According to PBEsol, rhombohedral Ti2PtAl3 (R-3m) has a unit cell volume (hexagonal axes, Z = 3) of 277.5 Å³ and a volume per atom of 15.42 Å³.

According to PET-MAD-S 1.6 (machine-learned potential), monoclinic TlInP2S6 (P2_1) has a cell volume of 526.9 Å³ and a number of formula units Z of 2.

At the PBE level, monoclinic LiBeB (P2_1/m) shows a conventional cell volume (Z = 2) of 62.64 Å³.

According to PET-OMAD-S (machine-learned potential), trigonal CdAs2O6 (P-31m) has a unit cell volume of 102.0 Å³ and a number of formula units Z of 1.

According to PET-OMat-S (machine-learned potential), Mg2RuCu (P4/mmm) has a volume of the conventional unit cell of 60.65 Å³, a number of atoms in the cell of 4 and a volume per atom of 15.16 Å³.

According to MACE-MPA-0 (machine-learned potential), monoclinic BaHfSb2O8 (C2/m) has a conventional cell volume of 436.9 Å³ and a number of atoms in the cell of 24.

At the PBE level, cubic HfO2 (Pa-3) shows a unit cell volume of 140.0 Å³, a number of atoms in the cell of 12 and a volume per atom of 11.67 Å³.

According to r2SCAN, tetragonal FeAl (P4/mmm) has a volume of the conventional unit cell of 25.26 Å³ and a number of atoms in the cell of 2.

At the r2SCAN level, Cu3SbTe4 (P-43m) shows a conventional cell volume (Z = 1) of 223.4 Å³ and a volume per atom of 27.92 Å³.

At the r2SCAN+rVV10 level, tetragonal AgCd2AlS4 (I-42m) shows a cell volume (16 atoms) of 366.7 Å³.

According to r2SCAN+rVV10, rhombohedral LiZr3S6 (R-3) has a unit-cell volume (hexagonal axes) of 634.5 Å³, a number of atoms in the cell of 30 and a volume per atom of 21.15 Å³.

According to r2SCAN+rVV10, monoclinic Zr5S9F2 (C2/m) has a unit-cell volume of 748.5 Å³, a number of atoms in the cell of 32 and a volume per atom of 23.39 Å³.

According to r2SCAN, rhombohedral Ga4InN5 (R-3m) has a unit-cell volume (hexagonal axes) of 301.9 Å³ and a number of formula units Z of 3.

According to r2SCAN, orthorhombic Sr2HfTiO6 (Amm2) has a unit cell volume of 262.5 Å³ and a number of formula units Z of 2.

At the PBEsol level, hcp Al (P6_3/mmc) shows a unit-cell volume (2 atoms) of 32.64 Å³.

According to revTPSS, orthorhombic YCoSi2 (Cmcm) has a conventional cell volume of 253.9 Å³ and a number of formula units Z of 4.